According to r2SCAN+rVV10, WSeS (P-6m2, #187) (temperature: 300) has a lattice contribution to the c-axis thermal conductivity at 300 K from Boltzmann transport theory at the r2SCAN level of 1.57 W m-1 K-1.